We ran HSE06+SOC on electrons in SrAgScS3 [P21/m] and found that its Seebeck coefficient α for a doping density of 1e+18/cm³ at 900 K is -582 uV/K, its Seebeck coefficient α for a doping density of 1e+19/cm³ at 900 K is -385 uV/K, its Seebeck coefficient α for a doping density of 1e+20/cm³ at 900 K is -195 uV/K and its Seebeck coefficient α for a doping density of 1e+21/cm³ at 900 K is -53 uV/K.

We ran HSE06+SOC on mobile holes (h⁺) in Sr2ZnN2 [#139] and found that its Seebeck coefficient α for a doping density of 1e+18/cm³ at 900 K is 740 uV/K, its Seebeck coefficient α for a doping density of 1e+19/cm³ at 900 K is 542 uV/K, its Seebeck coefficient α for a doping density of 1e+20/cm³ at 900 K is 344 uV/K and its Seebeck coefficient α for a doping density of 1e+21/cm³ at 900 K is 153 uV/K.